Task: estimate the r²SCAN+rVV10 result for Pt3 Rb2 S4 (space group No. 69) (absolute temperature 300 K).
Answer: lattice contribution to the thermal conductivity parallel to a 3.7 W m-1 K-1, lattice thermal conductivity κl in the b direction 3.1 W m-1 K-1 and lattice thermal conductivity κl in the c direction 0.60 W m-1 K-1

Q: What does r2SCAN give for the (110) surface of Co3FeS4 (space group P-43m) (ending in half a plane of Co2S2 over CoFeS2)?
A: The direction-averaged surface stress (tensile positive) is -0.4 N/m.

Q: What does r²SCAN+rVV10 give for Fd-3m Si(100) on Fm-3m NiO(100)?
A: The interface separation energy is 1.63 J m⁻², the shortest film–substrate distance is 1.73 angstrom and the interface dipole (ID) is 1.22 eV.

Q: What does r²SCAN+rVV10 give for Cs1 Cu1 Nd1 Te3 (space group No. 63)?
A: The formation energy is -1.09 eV atom⁻¹.

Task: estimate the r2SCAN result for Bi1 Cs4 In1 Te3 Zn1 (space group No. 28) (temperature: 300).
Answer: κL along c at 300 K (r2SCAN-BTE) 0.30 W m-1 K-1

Q: What does r2SCAN give for Al4 Cu2 Y1 (space group No. 62)?
A: The resistivity–mean free path product along the worst axis is 42.0 ×10⁻¹⁶ Ω m².

Q: What does r2SCAN give for the tetragonal YSi2(1 1 0) surface (13.8 Å slab)?
A: The E_vac − EF is 3.92 eV.
As measured, YSi2 (phase not stated) has a work function of 3.48 eV (thermionic emission).

Q: What does r2SCAN give for Ca3GaAlSn2 (space group Imm2)?
A: The resistivity–mean free path product along the worst axis is 181 ×10⁻¹⁶ Ω m².

Task: estimate the HSE06 result for Nb5 O15 V1 (space group No. 9).
Answer: calculated Eg 3.62 eV

Task: estimate the r2SCAN result for CuMgP4O12 (space group C2/c).
Answer: volume per atom 11.6 Å^3/atom

Q: What does r²SCAN+rVV10 with HSE06 band edges give for the Br_Se defect in Cu2 Mo1 Se4 (space group No. 111) (in the growth limit that most favours this defect) (remark: further charges may be stable)?
A: The formation energy in the +1 charge state with the Fermi level at the valence band maximum is 0.78 eV and the formation energy in the -1 charge state with the Fermi level at the valence band maximum is 2.92 eV.

Q: What does r²SCAN+rVV10 give for PdPoI2 (space group P21/m)?
A: The nearest-neighbour bond length d(Pd–Po) is 2.69 angstrom, the nearest-neighbour bond length d(Pd–I) is 2.79 angstrom and the nearest-neighbour bond length d(Po–I) is 3.19 angstrom.

Task: estimate the r2SCAN result for Cu13 Si2 (space group No. 2).
Answer: resistivity–mean free path product along the worst axis 11.9 ×10⁻¹⁶ Ω m²

Task: estimate the r²SCAN with HSE06 band edges result for the S_Cd defect in Cd1 S3 Zn2 (space group No. 9) (in the growth limit that most favours this defect).
Answer: defect formation energy at mid-gap 2.21 eV

Task: estimate the HSE06+D3 result for Hf2 S1 Se5 Sn1 (space group No. 156) (+2% equibiaxial strain in (0001)).
Answer: electron effective mass m* 0.46 m_0

Q: What does r²SCAN+rVV10 give for C2H4AlCl4Cu (space group No. 33)?
A: The energy above the hull (EAH) is 63 meV per atom, the cohesion energy is 3.93 eV atom⁻¹ and the mass density is 2.21 g/cm³.

Task: estimate the HSE06 result for Hf_Si-Si_N in beta-Si3N4 (remark: Hf_Si–Si_N(+3) may not be converged).
Answer: total magnetisation (charge state +3) 0 μB

Q: What does MACE-MPA-0 (machine-learned potential) give for the neutral V_Se defect (site 2 of 2) in Cu2 Hg1 Se3 Sn1 Te1 (space group No. 8) (32-atom simulation cell, with respect to the elemental phases)?
A: The E_f is 1.29 eV.

Task: estimate the rVV10 result for Ga2 Mn1 O4 (space group No. 164) (remark: not the ground state).
Answer: formation energy -1.77 eV atom⁻¹

Task: estimate the r2SCAN result for Cu2 La1 Mg2 (space group No. 139).
Answer: electronic DOS at the Fermi energy 0.66 per eV per atom

Q: What does r2SCAN give for Au3 Ca2 Sn2 (space group No. 166)?
A: The D(EF) with spin-orbit interaction is 0.32 per eV per atom.

Q: What does mBJ give for Li2WO3(TeO3) (space group P21/c) (on the r2SCAN structure)?
A: The calculated smallest direct gap is 4.55 eV.

Task: estimate the r2SCAN result for B2 Mn1 W2 (space group No. 127).
Answer: main component Vzz of the EFG tensor at W -3.62 ×10²¹ V/m², EFG asymmetry parameter η at the W site 0.94, main component Vzz of the EFG tensor at Mn -2.47 ×10²¹ V/m², EFG asymmetry parameter η at the Mn site 0.00, unsigned quadrupole coupling constant (QCC) of Mn 19.7 MHz and highest NQR transition frequency for Mn 5.91 MHz

Task: estimate the r2SCAN result for the P3 Tc1(0 1 1) surface (space group No. 62).
Answer: E_surf 1.28 J m⁻²